Calculated properties

With r2SCAN, we obtain for a neutral Si vacancy in CsBeSiH5 (Pnnm) a M_tot(with vacancy) − M_tot(pristine) of 0.00 μB.
With r2SCAN, we obtain for a neutral vacancy on the In sublattice in InRh2As (P2_1/c) a M_tot(with vacancy) − M_tot(pristine) of 0.00 μB.
Calculations on a neutral vacancy on the O sublattice in Ni2SiO4 olivine with r2SCAN yield a M_tot(with vacancy) − M_tot(pristine) of 0.00 μB.
Calculations on a neutral vacancy on the O sublattice in Al4Cu3TlO12 (Im-3) with r2SCAN yield a M_tot(with vacancy) − M_tot(pristine) of 0.00 μB.
With r2SCAN, we obtain for a neutral Co vacancy in FeCo6Al5 (Cmmm) a M_tot(with vacancy) − M_tot(pristine) of 1.06 μB.
Calculations on a neutral vacancy on the Sn sublattice in Sn4Pd6La (P-6m2) with PBEsol yield a M_tot(with vacancy) − M_tot(pristine) of 0.00 μB.
With r2SCAN+rVV10, we obtain for a neutral Se vacancy in Ta2Te2Se (C2/m) a M_tot(with vacancy) − M_tot(pristine) of 0.00 μB.
Calculations on a neutral Ge vacancy in Ca15Ge9O32 (P1) with r2SCAN yield a M_tot(with vacancy) − M_tot(pristine) of 0.00 μB.
With r2SCAN, we obtain for a neutral S vacancy in CuGaGeS4 (I-4) a M_tot(with vacancy) − M_tot(pristine) of 0.00 μB.
Calculations on a neutral vacancy on the N sublattice in AlHf3N (Cmcm) with r2SCAN yield a M_tot(with vacancy) − M_tot(pristine) of 0.00 μB.
With r2SCAN, we obtain for a neutral vacancy on the O sublattice in InLa3O6 (R-3) a M_tot(with vacancy) − M_tot(pristine) of 0.00 μB.